Simulation summary

crystal, space group, method, result
SrRuSi, P4/nmm, r2SCAN, cell volume V (Z = 2) 153.1 Å³
SmTiTaO6, Pna21, r2SCAN, conventional cell volume (Z = 4) 433.4 Å³; volume per atom 12.04 Å³
Y3Rh5Ga2, R-3m, r2SCAN, "cell volume (hexagonal axes, 90 atoms) 1576 Å³"
tetragonal BaSrIn2Al2Te8, P422, PBEsol, unit cell volume (14 atoms) 488.6 Å³; volume per atom 34.90 Å³
ScPt2Sn, Cmcm, r2SCAN, cell volume (16 atoms) 297.4 Å³
triclinic Y2Sc4As3Te3, P-1, MACE-MPA-0 (machine-learned potential), cell volume (Z = 1) 292.6 Å³
15R-ZnS, -, Stillinger-Weber (force field), "unit cell volume (hexagonal axes, Z = 15) 592.5 Å³; volume per atom 19.75 Å³"
orthorhombic LiAlSe2, Pna2_1, r2SCAN+rVV10, conventional cell volume 367.2 Å³; number of atoms in the cell 16
monoclinic Al2Ga2GeAs2Se, C2, r2SCAN, unit-cell volume 372.9 Å³; number of formula units Z 2; volume per atom 23.31 Å³
bcc Fe, Im-3m, PBE, unit cell volume 22.96 Å³; number of atoms in the cell 2
tetragonal SrRu2Pb2, I4/mmm, LDA, unit-cell volume 232.6 Å³; number of formula units Z 2
topaz-OH (Al2SiO4(OH)2), Pnma, r2SCAN, unit cell volume 356.0 Å³; number of formula units Z 4; volume per atom 8.090 Å³
In4P2AsSb, I-4, PBEsol, volume of the unit cell 451.2 Å³; number of atoms in the cell 16; volume per atom 28.20 Å³
beta-Li3PO4, Pmn2_1, MACE-MPA-0 (machine-learned potential), cell volume 162.5 Å³; number of formula units Z 2
orthorhombic Ca2Cu8SbAs3, Amm2, PET-OMat-S (machine-learned potential), unit-cell volume 462.3 Å³; number of formula units Z 2
tetragonal PdCu2, I4/mmm, r2SCAN, unit cell volume (6 atoms) 75.78 Å³
K2CaTiO4, Pmm2, MACE-MPA-0 (machine-learned potential), cell volume (8 atoms) 116.6 Å³
MgAuSb, F-43m, r2SCAN, unit cell volume (12 atoms) 271.8 Å³
Sr3Mg2As4, C2/m, r2SCAN+SOC, unit cell volume (Z = 2) 478.4 Å³
rhombohedral Co2CuSn4, R-3m, PBEsol, conventional cell volume (hexagonal axes) 379.5 Å³; number of formula units Z 3; volume per atom 18.07 Å³
orthorhombic HfW, Cmmm, PET-OMat-S (machine-learned potential), volume of the conventional unit cell 73.65 Å³; number of formula units Z 2
trigonal BeSc4SiS3, P3m1, r2SCAN, cell volume 151.4 Å³; number of formula units Z 1
chalcopyrite AgInS2, -, SevenNet-0 (machine-learned potential), unit cell volume (Z = 4) 405.8 Å³
Gd5Mo2O12, C2/m, r2SCAN, unit cell volume (Z = 2) 519.5 Å³
rhombohedral NbMo, R-3m, MACE-MPA-0 (machine-learned potential), volume of the conventional unit cell (hexagonal axes) 403.1 Å³; number of formula units Z 12
rhombohedral La2ZnPtO6, R-3, PBEsol, unit cell volume (hexagonal axes) 369.3 Å³; number of atoms in the cell 30; volume per atom 12.31 Å³
cubic MgO, Fm-3m, r2SCAN, cell volume V (8 atoms) 73.82 Å³
hexagonal Hf3ZnC2, P6_3/mmc, r2SCAN, cell volume V 181.0 Å³; number of formula units Z 2
triclinic C2H12F6N2O6P2U2, P-1, r2SCAN+rVV10, volume of the conventional unit cell 313.6 Å³; number of formula units Z 1
V6CSe2, C2/m, r2SCAN, unit-cell volume 235.6 Å³; number of atoms in the cell 18
orthorhombic Ga4Al2As5P, C222, r2SCAN, conventional cell volume (24 atoms) 536.7 Å³; volume per atom 22.36 Å³
tetragonal TiTaO4, I-4m2, PBE, cell volume 152.7 Å³; number of formula units Z 2